DFT results

FrCs2TaO4 [I-42m]; HISS; unit cell volume 420.9 Å³; number of atoms in the cell 16
CaSnTe2 [P4/mmm, No. 123]; PET-OMAD-S (machine-learned potential); unit cell volume 125.0 Å³; number of formula units Z 1
C15H12Cl2N2O2 [P-1]; r²SCAN+rVV10; unit cell volume 679.1 Å³; number of formula units Z 2
KSr3Ti2Ta2O12 [R-3m, No. 166]; DFT (r2SCAN); unit cell volume (hexagonal axes, 60 atoms) 748.8 Å³
Zr3Al [Pm-3m]; DFT (r2SCAN); unit cell volume (Z = 1) 83.84 Å³
NaCl-type CdTe; vdW-DF-cx; unit cell volume 220.8 Å³; number of formula units Z 4
HfZrCu2 [P4mm]; MACE-MPA-0 (machine-learned potential); unit cell volume 68.55 Å³; number of atoms in the cell 4
NbPtSi [Pnma, No. 62]; r²SCAN+rVV10+SOC; unit cell volume 180.6 Å³; number of formula units Z 4